Q: What does r²SCAN+rVV10 give for Ta10SeS3 (P4mm)?
A: The exfoliation energy normalised by in-plane area is 40.8 meV Å⁻², the energy of exfoliation is 32 meV per atom, the Fermi-level DOS of the isolated layer is 0.55 per eV per atom, the ΔV_vac across the monolayer is 0.14 eV and the monolayer thickness excluding van der Waals radii is 19.69 angstrom.

Task: estimate the r²SCAN+rVV10 result for triclinic C7H7NO6Sr (P-1, triclinic).
Answer: exfoliation energy normalised by in-plane area 33.8 meV Å⁻², energy of exfoliation 49 meV per atom, E_exf (unrelaxed layer) 45.0 meV Å⁻² and ionization potential (IP) of the isolated layer 6.02 eV

Task: estimate the r²SCAN+rVV10 result for rhombohedral Ba2Ni2Rh intermetallic (R-3m, rhombohedral).
Answer: exfoliation energy normalised by in-plane area 41.4 meV Å⁻², energy of exfoliation 129 meV per atom, Fermi-level DOS of the isolated layer 0.79 per eV per atom, Φ_monolayer 2.82 eV and single-layer total magnetization 0.93 μB per formula unit

Q: What does r²SCAN+rVV10 give for trigonal Li2TeCl6 (P-31m, trigonal)?
A: The exfoliation energy normalised by in-plane area is 11.1 meV Å⁻², the energy of exfoliation is 43 meV per atom and the ionization potential (IP) of the isolated layer is 7.58 eV.

Q: What does r²SCAN+U+rVV10 give for TiBr2 (P-3m1)?
A: The exfoliation energy normalised by in-plane area is 12.8 meV Å⁻², the energy of exfoliation is 56 meV per atom, the ionization potential (IP) of the isolated layer is 5.31 eV and the E_vac − E_CBM (monolayer) is 3.15 eV.

Q: What does optB86b-vdW give for monoclinic titanium sulfide (TiS3) (P21/m, monoclinic)?
A: The exfoliation energy normalised by in-plane area is 25.6 meV Å⁻².

Q: What does r²SCAN+rVV10 give for monoclinic tantalum sulfide (Ta7S12) (C2/m, monoclinic)?
A: The exfoliation energy normalised by in-plane area is 27.1 meV Å⁻² and the E_exf (no vdW term) is 5.7 meV Å⁻².

Q: What does r²SCAN+rVV10 give for trigonal aluminum sulfide (Al2S3) (P-3m1, trigonal)?
A: The exfoliation energy normalised by in-plane area is 16.8 meV Å⁻².

Q: What does rev-vdW-DF2 give for orthorhombic InO(NO3) (Pcca, orthorhombic)?
A: The exfoliation energy normalised by in-plane area is 11.0 meV Å⁻².

Task: estimate the r²SCAN+rVV10 result for monoclinic sodium lead bismuth oxide (NaPbBiO3) (P21/m, monoclinic).
Answer: exfoliation energy normalised by in-plane area 18.0 meV Å⁻², energy of exfoliation 51 meV per atom, interlayer binding energy for an energetically more favourable stacking 21.2 meV Å⁻² and ionization potential (IP) of the isolated layer 4.76 eV

Q: What does r²SCAN+rVV10 give for trigonal TaBS (P-3m1, trigonal)?
A: The exfoliation energy normalised by in-plane area is 23.9 meV Å⁻², the energy of exfoliation is 35 meV per atom, the interlayer binding energy for an energetically more favourable stacking is 25.1 meV Å⁻², the Fermi-level DOS of the isolated layer is 0.15 per eV per atom and the Φ_monolayer is 5.52 eV.

Task: estimate the r²SCAN+rVV10 result for ScGaS3 (P31c).
Answer: exfoliation energy normalised by in-plane area 20.3 meV Å⁻²